Calculated properties

When LaCrAsO6 in Cc, no. 9 is calculated with Boltzmann equation in r2SCAN+U (remark: without scattering by spins), the ratio of the lattice thermal conductivity in r2SCAN+U at 300 K in the best direction to that in the worst is 1.56, the lattice thermal conductivity in r2SCAN+U at 300 K in the worst direction is 3.20 W/(m K) and the mean lattice thermal conductivity at 300 K by the Boltzmann equation in r2SCAN+U is 4.20 W/(m K).

When LaMgCo2Ge2 in P4mm is calculated with r²SCAN, the quadrupole coupling size (Mg) is 0.261 MHz, the highest NQR line (Mg) is 0.078 MHz, the field gradient Vzz (Co) is 1.55 ×10²¹ V/m², the field gradient's asymmetry (Co) is 0.30, the quadrupole coupling size (Co) is 15.7 MHz and the highest NQR line (Co) is 3.34 MHz.

When SnZnSSe in R3m is calculated with PBEsol, the computed band gap is 0.38 eV.

We ran r²SCAN on ZnGaON in Pmc21 and found that its rms displacement along one axis at 298 K (Zn) is 0.077 Å, its rms displacement along one axis at 298 K (Ga) is 0.067 Å, its rms displacement along one axis at 298 K (O) is 0.073 Å and its rms displacement along one axis at 298 K (N) is 0.072 Å.